1. PtAlO$_4$ [I4$_1$md, tetragonal], temperature: 300 K: r2SCAN meta-GGA lattice heat conductivity 41 W m-1 K-1, isotopically pure lattice thermal conductivity 42 W m-1 K-1, phonon thermal conductivity for a grain size of 100 nm 17 W m-1 K-1, thermal diffusivity due to phonons 14 mm²/s, constant-volume volumetric heat capacity ρc_v 2.86 MJ/(m³ K), anharmonic phonon line width in % of frequency (heat-capacity-weighted average) 0.57
2. SrLaCoO4 [I4mm], at 600 K: r²SCAN+U lattice heat conductivity 3.7 W m-1 K-1, isotopically pure lattice thermal conductivity 3.7 W m-1 K-1, phonon thermal conductivity for a grain size of 100 nm 2.9 W m-1 K-1, thermal diffusivity due to phonons 1.2 mm²/s, constant-volume volumetric heat capacity ρc_v 3.08 MJ/(m³ K), anharmonic phonon line width in % of frequency (heat-capacity-weighted average) 5.1
3. johannsenite (CaMnSi$_2$O$_6$), temperature: 600 K: r²SCAN+U lattice thermal conductivity along the a axis 2.5 W m-1 K-1, lattice thermal conductivity along the b axis 2.2 W m-1 K-1, lattice thermal conductivity κ$_l$ in the c direction 4.5 W m-1 K-1
4. magnesium fluoride [I4$_1$/amd, tetragonal], temperature: 600 K: r2SCAN meta-GGA lattice thermal conductivity along the a axis 8.3 W m-1 K-1, lattice thermal conductivity along the b axis 8.3 W m-1 K-1, lattice thermal conductivity κ$_l$ in the c direction 4.6 W m-1 K-1
5. Zn$_3$MnSe$_4$ [P$\bar{4}$3m, cubic], temperature: 600 K: r2SCAN meta-GGA lattice heat conductivity 2.3 W m-1 K-1, isotopically pure lattice thermal conductivity 2.3 W m-1 K-1, phonon thermal conductivity for a grain size of 100 nm 1.4 W m-1 K-1, thermal diffusivity due to phonons 1.3 mm²/s, constant-volume volumetric heat capacity ρc_v 1.74 MJ/(m³ K), anharmonic phonon line width in % of frequency (heat-capacity-weighted average) 5.2
6. NaSrP [P$\bar{6}$2m, hexagonal], temperature: 600 K: r²SCAN+rVV10 lattice heat conductivity 1.7 W m-1 K-1, isotopically pure lattice thermal conductivity 1.7 W m-1 K-1, phonon thermal conductivity for a grain size of 100 nm 1.4 W m-1 K-1, thermal diffusivity due to phonons 1.0 mm²/s, constant-volume volumetric heat capacity ρc_v 1.63 MJ/(m³ K), anharmonic phonon line width in % of frequency (heat-capacity-weighted average) 4.3
7. Rh2O3(II)-type aluminum oxide, temperature: 300 K: r2SCAN meta-GGA lattice thermal conductivity along the a axis 20 W m-1 K-1, lattice thermal conductivity along the b axis 23 W m-1 K-1, lattice thermal conductivity κ$_l$ in the c direction 20 W m-1 K-1 [experimental value: Al2O3 (corundum, R-3c): thermal conductivity = 0.3 W/(cm K) (in the basal plane, 298 K), thermal conductivity = 0.33 W/(cm K) (along c, 298 K)]
8. MgSb2O6 [P42/mnm], at 300 K: r2SCAN meta-GGA lattice thermal conductivity along the a axis 28 W m-1 K-1, lattice thermal conductivity along the b axis 28 W m-1 K-1, lattice thermal conductivity κ$_l$ in the c direction 33 W m-1 K-1
9. BaSr$_{11}$Al$_4$O$_{16}$F$_4$ [P422, tetragonal], temperature: 300 K: r2SCAN meta-GGA lattice heat conductivity 1.6 W m-1 K-1, isotopically pure lattice thermal conductivity 1.6 W m-1 K-1, phonon thermal conductivity for a grain size of 100 nm 1.5 W m-1 K-1, thermal diffusivity due to phonons 0.67 mm²/s, constant-volume volumetric heat capacity ρc_v 2.37 MJ/(m³ K), anharmonic phonon line width in % of frequency (heat-capacity-weighted average) 4.9
10. La$_2$MnO$_6$ [C2/c, monoclinic], temperature: 600 K: r²SCAN+U lattice heat conductivity 1.7 W m-1 K-1, isotopically pure lattice thermal conductivity 1.7 W m-1 K-1, phonon thermal conductivity for a grain size of 100 nm 1.5 W m-1 K-1, thermal diffusivity due to phonons 0.63 mm²/s, constant-volume volumetric heat capacity ρc_v 2.70 MJ/(m³ K), anharmonic phonon line width in % of frequency (heat-capacity-weighted average) 7.5
11. Ca$_2$AlGeP [P2$_1$/m, monoclinic], temperature: 600 K: r2SCAN meta-GGA lattice heat conductivity 1.1 W m-1 K-1, isotopically pure lattice thermal conductivity 1.1 W m-1 K-1, phonon thermal conductivity for a grain size of 100 nm 0.93 W m-1 K-1, thermal diffusivity due to phonons 0.62 mm²/s, constant-volume volumetric heat capacity ρc_v 1.71 MJ/(m³ K), anharmonic phonon line width in % of frequency (heat-capacity-weighted average) 7.8
12. CaYAgSe$_3$ [P2$_1$/m, monoclinic], temperature: 300 K: r²SCAN+rVV10 lattice thermal conductivity along the a axis 1.3 W m-1 K-1, lattice thermal conductivity along the b axis 1.8 W m-1 K-1, lattice thermal conductivity κ$_l$ in the c direction 1.1 W m-1 K-1